DFT results

La2Bi (space group I4/mmm); r2SCAN+rVV10; cell volume V (12 atoms): 406.3 Å³; volume per atom: 33.86 Å³
Sn2C3N6 (space group R-3c, #167); r²SCAN; cell volume V (hexagonal axes, Z = 6): 1049 Å³
KN3 (space group R-3m, #166); r²SCAN; cell volume V (hexagonal axes, 12 atoms): 199.8 Å³
NiTa3 (space group P4_2/n, #86); r²SCAN; cell volume V (32 atoms): 521.9 Å³
Th4N4I3Br (space group I4mm); r²SCAN; cell volume V: 642.4 Å³; number of atoms in the cell: 24
PbRh3Mo12 (space group Fm-3, #202); PBEsol; cell volume V: 986.2 Å³; number of formula units Z: 4
AlCu2Ni (space group Cmmm, #65); SevenNet-l3i5 (machine-learned potential); cell volume V (Z = 2): 97.87 Å³
CuPt-type Ga2SbAs; CHGNet 0.3.0 (machine-learned potential); cell volume V (hexagonal axes): 320.6 Å³; number of formula units Z: 3; volume per atom: 26.72 Å³
Al7Ru2 (space group P-31m, #162); PBEsol; cell volume V (9 atoms): 132.7 Å³
TaNb2C3 (space group Immm); MACE-MPA-0 (machine-learned potential); cell volume V: 136.2 Å³; number of atoms in the cell: 12; volume per atom: 11.35 Å³
Tl4BSe2SCl (space group Cm, #8); r²SCAN; cell volume V: 536.6 Å³; number of atoms in the cell: 18
Co3Fe2Mn2 (space group Imm2, #44); MACE-MPA-0 (machine-learned potential); cell volume V: 154.6 Å³; number of atoms in the cell: 14
Ti9PdO20 (space group I-4, #82); r2SCAN+U; cell volume V (Z = 2): 691.2 Å³
ErPdSn (space group Pnma); PBE; cell volume V: 263.3 Å³; number of atoms in the cell: 12
PuIr6Si4 (space group P-6m2); r²SCAN; cell volume V (Z = 1): 162.4 Å³
AgPN2 (space group I-42d); r²SCAN; cell volume V: 176.5 Å³; number of atoms in the cell: 16
BaCuZnF7 (space group P21/c); r²SCAN; cell volume V: 514.0 Å³; number of formula units Z: 4; volume per atom: 12.85 Å³
hcp Cu; r²SCAN; cell volume V (2 atoms): 23.01 Å³; volume per atom: 11.50 Å³
PdSe6Cl2 (space group P2_1/c, #14); r2SCAN+rVV10; cell volume V: 466.0 Å³; number of atoms in the cell: 18; volume per atom: 25.89 Å³
CuGeO3 (space group I4_1/amd, #141); r2SCAN+U+rVV10; cell volume V: 898.4 Å³; number of atoms in the cell: 80
CuAu-type GaInP2; PBEsol; cell volume V: 90.50 Å³; number of formula units Z: 1
Al4PAs2Sb (space group P-42m, #111); PBEsol; cell volume V (8 atoms): 190.0 Å³
PbAs (space group P6_3/mmc, #194); rev-vdW-DF2; cell volume V (4 atoms): 108.2 Å³
CaCo2SiGa (space group I4mm, #107); r2SCAN+rVV10; cell volume V (10 atoms): 154.0 Å³